First-principles data

We ran GGA-PBEsol on intermetallic MgCu2In (P4/mmm) and found that its direction-averaged ρλ is 9.656 10⁻¹⁶ Ω m², its ρλ perpendicular to the c-axis is 10.32 10⁻¹⁶ Ω m², its ρ × λ parallel to the c axis is 8.549 10⁻¹⁶ Ω m², its Voigt-Reuss-Hill Poisson ratio ν_VRH is 0.335, its polycrystalline longitudinal sound velocity is 4.367 km s⁻¹ and its aggregate shear-wave velocity VS is 2.174 km s⁻¹. We ran GGA-PBEsol on intermetallic TaPtCoAl (P4mm) and found that its direction-averaged ρλ is 12.89 10⁻¹⁶ Ω m², its ρλ perpendicular to the c-axis is 11.19 10⁻¹⁶ Ω m², its ρ × λ parallel to the c axis is 18.50 10⁻¹⁶ Ω m², its Voigt-Reuss-Hill Poisson ratio ν_VRH is 0.293, its polycrystalline longitudinal sound velocity is 5.188 km s⁻¹ and its aggregate shear-wave velocity VS is 2.806 km s⁻¹. When tantalum vanadium germanide (TaVGe) (I4/mmm) is calculated with GGA-PBEsol, the direction-averaged ρλ is 14.01 10⁻¹⁶ Ω m², the ρλ perpendicular to the c-axis is 14.47 10⁻¹⁶ Ω m², the ρ × λ parallel to the c axis is 13.18 10⁻¹⁶ Ω m², the relative energy vs. the P4/nmm polymorph is 12.70 meV/atom and the Voigt-Reuss-Hill Poisson ratio ν_VRH is 0.339.